r2SCAN run on Sr2AuZnSn2 (P-6m2) finished: plasma frequency = 3.36 eV, RMS Fermi velocity = 5.04 ×10⁵ m/s, bulk resistivity × electron mean free path = 28.0 ×10⁻¹⁶ Ω m², minimum plasma frequency = 1.03 eV, maximum Drude plasma frequency = 4.05 eV, ρ × λ (best axis) = 20.8 ×10⁻¹⁶ Ω m²
r2SCAN run on V2ZnC (P63/mmc) finished: plasma frequency = 2.21 eV, RMS Fermi velocity = 2.31 ×10⁵ m/s, bulk resistivity × electron mean free path = 25.2 ×10⁻¹⁶ Ω m², minimum plasma frequency = 2.16 eV, maximum Drude plasma frequency = 2.24 eV, ρ × λ (best axis) = 24.0 ×10⁻¹⁶ Ω m²
r2SCAN run on Ca2AgZn2 (C2/c) finished: plasma frequency = 4.19 eV, RMS Fermi velocity = 4.83 ×10⁵ m/s, bulk resistivity × electron mean free path = 15.0 ×10⁻¹⁶ Ω m², minimum plasma frequency = 3.81 eV, maximum Drude plasma frequency = 4.54 eV, ρ × λ (best axis) = 12.9 ×10⁻¹⁶ Ω m²
r2SCAN run on Ti2MoZn (P4/mmm) finished: plasma frequency = 4.52 eV, RMS Fermi velocity = 3.55 ×10⁵ m/s, bulk resistivity × electron mean free path = 9.12 ×10⁻¹⁶ Ω m², minimum plasma frequency = 3.96 eV, maximum Drude plasma frequency = 5.46 eV, ρ × λ (best axis) = 6.31 ×10⁻¹⁶ Ω m²
r2SCAN run on Nb14MoGa (P4/mmm) finished: plasma frequency = 5.18 eV, RMS Fermi velocity = 3.95 ×10⁵ m/s, bulk resistivity × electron mean free path = 7.70 ×10⁻¹⁶ Ω m², minimum plasma frequency = 5.15 eV, maximum Drude plasma frequency = 5.24 eV, ρ × λ (best axis) = 7.35 ×10⁻¹⁶ Ω m²
r2SCAN run on Mg2ZrRh4Sn (P4/mmm) finished: plasma frequency = 3.34 eV, RMS Fermi velocity = 5.16 ×10⁵ m/s, bulk resistivity × electron mean free path = 26.4 ×10⁻¹⁶ Ω m², minimum plasma frequency = 3.23 eV, maximum Drude plasma frequency = 3.39 eV, ρ × λ (best axis) = 25.5 ×10⁻¹⁶ Ω m²
r2SCAN run on Ga3Sn (Fm-3m) finished: plasma frequency = 11.20 eV, RMS Fermi velocity = 15.2 ×10⁵ m/s, bulk resistivity × electron mean free path = 6.18 ×10⁻¹⁶ Ω m²
r2SCAN run on Ta2WCu (P4/mmm) finished: plasma frequency = 4.67 eV, RMS Fermi velocity = 3.74 ×10⁵ m/s, bulk resistivity × electron mean free path = 9.72 ×10⁻¹⁶ Ω m², minimum plasma frequency = 4.40 eV, maximum Drude plasma frequency = 5.17 eV, ρ × λ (best axis) = 8.55 ×10⁻¹⁶ Ω m²
r2SCAN run on LaTiGe (I4/mmm) finished: plasma frequency = 2.32 eV, RMS Fermi velocity = 3.30 ×10⁵ m/s, bulk resistivity × electron mean free path = 32.3 ×10⁻¹⁶ Ω m², minimum plasma frequency = 1.25 eV, maximum Drude plasma frequency = 2.70 eV, ρ × λ (best axis) = 23.9 ×10⁻¹⁶ Ω m²
r2SCAN run on Er3AlC (Pm-3m) finished: plasma frequency = 0.88 eV, RMS Fermi velocity = 2.71 ×10⁵ m/s, bulk resistivity × electron mean free path = 185 ×10⁻¹⁶ Ω m²
r2SCAN run on Hf4ZrZn (P4/mmm) finished: plasma frequency = 4.00 eV, RMS Fermi velocity = 3.39 ×10⁵ m/s, bulk resistivity × electron mean free path = 11.3 ×10⁻¹⁶ Ω m², minimum plasma frequency = 2.94 eV, maximum Drude plasma frequency = 4.43 eV, ρ × λ (best axis) = 9.19 ×10⁻¹⁶ Ω m²
r2SCAN run on CaMg4Ga2 (P42/mnm) finished: plasma frequency = 3.48 eV, RMS Fermi velocity = 4.80 ×10⁵ m/s, bulk resistivity × electron mean free path = 21.1 ×10⁻¹⁶ Ω m², minimum plasma frequency = 3.25 eV, maximum Drude plasma frequency = 3.92 eV, ρ × λ (best axis) = 17.5 ×10⁻¹⁶ Ω m²
r2SCAN run on Sc5RhAu4 (P4/mmm) finished: plasma frequency = 5.32 eV, RMS Fermi velocity = 5.84 ×10⁵ m/s, bulk resistivity × electron mean free path = 10.5 ×10⁻¹⁶ Ω m², minimum plasma frequency = 4.68 eV, maximum Drude plasma frequency = 5.62 eV, ρ × λ (best axis) = 9.53 ×10⁻¹⁶ Ω m²
r2SCAN run on V3Cr8Al (P3m1) finished: plasma frequency = 2.75 eV, RMS Fermi velocity = 2.47 ×10⁵ m/s, bulk resistivity × electron mean free path = 17.9 ×10⁻¹⁶ Ω m², minimum plasma frequency = 1.86 eV, maximum Drude plasma frequency = 3.10 eV, ρ × λ (best axis) = 15.0 ×10⁻¹⁶ Ω m²
r2SCAN run on Hf2Co2Sn (P4/mbm) finished: plasma frequency = 2.82 eV, RMS Fermi velocity = 4.77 ×10⁵ m/s, bulk resistivity × electron mean free path = 31.7 ×10⁻¹⁶ Ω m², minimum plasma frequency = 1.73 eV, maximum Drude plasma frequency = 4.23 eV, ρ × λ (best axis) = 15.5 ×10⁻¹⁶ Ω m²
r2SCAN run on Y6Ir2Ge (Immm) finished: plasma frequency = 1.79 eV, RMS Fermi velocity = 2.56 ×10⁵ m/s, bulk resistivity × electron mean free path = 42.8 ×10⁻¹⁶ Ω m², minimum plasma frequency = 1.66 eV, maximum Drude plasma frequency = 1.91 eV, ρ × λ (best axis) = 34.9 ×10⁻¹⁶ Ω m²
r2SCAN run on CaPd6Sn6 (Immm) finished: plasma frequency = 3.42 eV, RMS Fermi velocity = 4.49 ×10⁵ m/s, bulk resistivity × electron mean free path = 21.3 ×10⁻¹⁶ Ω m², minimum plasma frequency = 2.48 eV, maximum Drude plasma frequency = 4.70 eV, ρ × λ (best axis) = 12.1 ×10⁻¹⁶ Ω m²
r2SCAN run on Y2Ni3Ga6 (P-62m) finished: plasma frequency = 3.45 eV, RMS Fermi velocity = 3.92 ×10⁵ m/s, bulk resistivity × electron mean free path = 17.9 ×10⁻¹⁶ Ω m², minimum plasma frequency = 2.82 eV, maximum Drude plasma frequency = 4.46 eV, ρ × λ (best axis) = 11.1 ×10⁻¹⁶ Ω m²
r2SCAN run on Ta4ZnSiC2 (P-6m2) finished: plasma frequency = 2.69 eV, RMS Fermi velocity = 3.45 ×10⁵ m/s, bulk resistivity × electron mean free path = 26.2 ×10⁻¹⁶ Ω m², minimum plasma frequency = 2.62 eV, maximum Drude plasma frequency = 2.84 eV, ρ × λ (best axis) = 24.7 ×10⁻¹⁶ Ω m²
r2SCAN run on Ti2Pd6Cu (Fmmm) finished: plasma frequency = 3.06 eV, RMS Fermi velocity = 3.16 ×10⁵ m/s, bulk resistivity × electron mean free path = 19.2 ×10⁻¹⁶ Ω m², minimum plasma frequency = 2.49 eV, maximum Drude plasma frequency = 3.59 eV, ρ × λ (best axis) = 15.8 ×10⁻¹⁶ Ω m²
r2SCAN run on BaAg2BSe4 (I-42m) finished: plasma frequency = 2.28 eV, RMS Fermi velocity = 3.06 ×10⁵ m/s, bulk resistivity × electron mean free path = 32.3 ×10⁻¹⁶ Ω m², minimum plasma frequency = 2.24 eV, maximum Drude plasma frequency = 2.30 eV, ρ × λ (best axis) = 31.7 ×10⁻¹⁶ Ω m²
r2SCAN run on Sc5Cu2Te (I4/mcm) finished: plasma frequency = 1.52 eV, RMS Fermi velocity = 2.28 ×10⁵ m/s, bulk resistivity × electron mean free path = 52.8 ×10⁻¹⁶ Ω m², minimum plasma frequency = 1.02 eV, maximum Drude plasma frequency = 2.21 eV, ρ × λ (best axis) = 27.2 ×10⁻¹⁶ Ω m²
r2SCAN run on La6AgGa (I4/mmm) finished: plasma frequency = 2.74 eV, RMS Fermi velocity = 3.40 ×10⁵ m/s, bulk resistivity × electron mean free path = 24.2 ×10⁻¹⁶ Ω m², minimum plasma frequency = 1.20 eV, maximum Drude plasma frequency = 3.25 eV, ρ × λ (best axis) = 17.6 ×10⁻¹⁶ Ω m²
r2SCAN run on LaNi2Pt (R-3m) finished: plasma frequency = 4.51 eV, RMS Fermi velocity = 4.10 ×10⁵ m/s, bulk resistivity × electron mean free path = 10.5 ×10⁻¹⁶ Ω m², minimum plasma frequency = 2.71 eV, maximum Drude plasma frequency = 5.18 eV, ρ × λ (best axis) = 7.89 ×10⁻¹⁶ Ω m²